DFT results

r²SCAN gives Bi$_{6}$PbO$_{12}$ (#2) a cell volume of 596.2 Å³, a number of formula units Z of 2 and a volume per atom of 15.69 Å³.
HSE predicts that Rh$_{2}$BeO$_{4}$ (#62) has a cell volume (Z = 4) of 266.8 Å³ and a volume per atom of 9.530 Å³.
vdW-DF3-opt2 predicts that CdAlLa$_{2}$ (#65) has a cell volume of 225.8 Å³, a number of atoms in the cell of 8 and a volume per atom of 28.23 Å³.
PET-OMat-S (machine-learned potential) gives MnMoV$_{2}$ (#51) a cell volume of 105.9 Å³, a number of atoms in the cell of 8 and a volume per atom of 13.23 Å³.
r2SCAN+rVV10 predicts that Ba$_{3}$SiS$_{5}$ (#140) has a cell volume (Z = 4) of 955.8 Å³.
DFT-LDA predicts that rock-salt PbTe (Fm-3m) has a cell volume of 259.6 Å³ and a number of formula units Z of 4.
r2SCAN+rVV10 gives KTl2BSe3 (P21/m) a cell volume of 383.6 Å³, a number of atoms in the cell of 14 and a volume per atom of 27.40 Å³.
HISS predicts that YCa$_{2}$S$_{3}$ (#164) has a cell volume (Z = 1) of 132.5 Å³.
r²SCAN predicts that NaCoBa$_{2}$N (#123) has a cell volume (5 atoms) of 126.0 Å³.
GGA-PBE predicts that Sn$_{3}$Rh$_{3}$Sc$_{2}$ (#193) has a cell volume of 311.8 Å³ and a number of atoms in the cell of 16.
PET-OMAD-S+D3(BJ) (machine-learned potential) predicts that BiSrCsBr$_{6}$ (#149) (remark: doubtful: it relaxed to a cell whose proportions differ from the given one's by over 8%) has a cell volume of 352.9 Å³ and a number of formula units Z of 1.
DFT-LDA predicts that VZr$_{2}$N$_{3}$ (#187) has a cell volume of 64.02 Å³ and a number of formula units Z of 1.
Stillinger-Weber (force field) predicts that Zn$_{4}$HgTe$_{5}$ (#160) has a cell volume (hexagonal axes) of 881.2 Å³, a number of formula units Z of 3 and a volume per atom of 29.38 Å³.
r²SCAN gives V$_{3}$NiO$_{9}$ (#2) a cell volume of 370.0 Å³ and a number of atoms in the cell of 26.
rev-vdW-DF2 gives ScAsSe (P4/nmm) a cell volume (Z = 2) of 116.7 Å³.
GGA-PBEsol predicts that TlGaMgSe$_{2}$Te$_{2}$ (#5) has a cell volume of 417.4 Å³ and a number of formula units Z of 2.
PET-OMAD-S (machine-learned potential) predicts that Cd$_{2}$BaP$_{2}$ (#164) has a cell volume of 123.8 Å³ and a number of atoms in the cell of 5.
GGA-PBEsol predicts that Ga$_{6}$La (#125) has a cell volume of 273.6 Å³, a number of formula units Z of 2 and a volume per atom of 19.54 Å³.
r²SCAN gives rock salt BeO a cell volume of 47.44 Å³ and a number of atoms in the cell of 8.
r²SCAN predicts that CrMo$_{4}$Ge$_{3}$ (#140) has a cell volume of 471.0 Å³ and a number of atoms in the cell of 32.
PET-OMAD-S (machine-learned potential) gives Mg$_{4}$AgAs$_{3}$ (#187) a cell volume (8 atoms) of 175.0 Å³ and a volume per atom of 21.87 Å³.
r2SCAN0 gives Rh$_{2}$Si (#62) a cell volume (Z = 4) of 153.4 Å³.
GGA-PBE gives VTiSi$_{4}$ (#22) a cell volume (Z = 4) of 322.6 Å³ and a volume per atom of 13.44 Å³.
PBE0 gives Ba$_{3}$SiSe (#74) a cell volume (Z = 4) of 865.6 Å³ and a volume per atom of 43.28 Å³.
DFT-LDA gives SiSn$_{2}$GeO$_{8}$ (#35) a cell volume of 240.8 Å³ and a number of formula units Z of 2.
DFT-LDA gives Cd6SSe2Te3 (C2/m) a cell volume of 571.9 Å³ and a number of atoms in the cell of 24.
r2SCAN+rVV10 predicts that W$_{7}$HgF$_{48}$ (#6) has a cell volume (56 atoms) of 756.6 Å³ and a volume per atom of 13.51 Å³.
r2SCAN+rVV10 gives RbDy2CuSe4 (No. 63) a cell volume of 823.4 Å³ and a number of formula units Z of 4.
r2SCANh predicts that Cu16Zn8Sn7WS32 (Cm) has a cell volume of 2528 Å³ and a number of formula units Z of 2.
r²SCAN predicts that NbYCa$_{2}$O$_{6}$ (#12) has a cell volume of 266.0 Å³ and a number of atoms in the cell of 20.
MACE-MPA-0 (machine-learned potential) gives Al$_{2}$NiRuCo$_{4}$ (#65) a cell volume (16 atoms) of 190.4 Å³ and a volume per atom of 11.90 Å³.
optB88-vdW gives CuBO$_{2}$ (#122) a cell volume (Z = 4) of 131.1 Å³.